At the r2SCAN+rVV10 level, a Ra(110)/cubic C(110) junction shows a shortest distance across of 2.65 Å.